Simulation summary

According to r2SCAN+rVV10, orthorhombic Mo2C(111) on a monoclinic As2Te3(201) substrate has a shortest interfacial contact distance of 2.47 Å and an interface dipole potential of -0.73 eV.

At the r2SCAN+rVV10 level, cubic SiGe(110) on a cubic C(100) substrate shows a shortest interfacial contact distance of 1.89 Å.

According to r2SCAN+rVV10, B2 PrMg(100) on a trigonal CaSb2O6(10-11) substrate has a shortest interfacial contact distance of 1.98 Å and an interface dipole potential of -1.74 eV.

According to r2SCAN+rVV10, TaN(10-11) [P-6m2] on a trigonal CaMg2Sb2(0001) substrate has a shortest interfacial contact distance of 2.33 Å and an interface dipole potential of 1.53 eV.

According to r2SCAN+rVV10, cubic NaCl(110) on an orthorhombic BaAu2P4(001) substrate has a shortest interfacial contact distance of 2.94 Å.

At the r2SCAN+rVV10 level, I4/mmm ZrAl3(001) on Fm-3m CaF2(111) shows a shortest interfacial contact distance of 2.21 Å and an interface dipole potential of 1.61 eV.

At the r2SCAN+rVV10 level, bcc Ta(110) on a cubic BaO(100) substrate shows a shortest interfacial contact distance of 2.00 Å and an interface dipole potential of 4.02 eV.

At the r2SCAN+rVV10 level, P63/mmc Tc(10-11) on Pbcn Rh2O3(100) shows a shortest interfacial contact distance of 2.04 Å and an interface dipole potential of 0.48 eV.

At the r2SCAN+rVV10 level, I4/mmm MoSi2(001) on Fm-3m PbS(100) shows a shortest interfacial contact distance of 2.17 Å and an interface dipole potential of 0.44 eV.

At the r2SCAN+rVV10 level, fcc Al(110) on a perovskite GdScO3(001) substrate shows a shortest interfacial contact distance of 1.78 Å and an interface dipole potential of 0.789 eV.

At the r2SCAN+rVV10 level, P42/mnm RuO2(100) on I41md NbP(001), fit 3 shows a shortest interfacial contact distance of 1.88 Å.

According to r2SCAN+rVV10, hexagonal Cr2AlC(0001) on an orthorhombic Ca2Ge(011) substrate has a shortest interfacial contact distance of 2.48 Å and an interface dipole potential of 2.21 eV.

According to r2SCAN+rVV10, cubic Y3Al5O12(110) on a rock-salt LuN(100) substrate has a shortest interfacial contact distance of 1.86 Å.

At the r2SCAN+rVV10 level, bcc K(110) on an AlB2-type ThNi2(10-10) substrate shows a shortest interfacial contact distance of 3.26 Å and a contact potential of -2.32 eV.

At the r2SCAN+rVV10 level, orthorhombic Pt2Ge3(100) on a hexagonal Be(0001) substrate shows a shortest interfacial contact distance of 2.10 Å.

According to r2SCAN+rVV10, bcc Cr(100) on a loellingite FeAs2(101) substrate has a shortest interfacial contact distance of 2.44 Å and an interface dipole potential of -1.00 eV.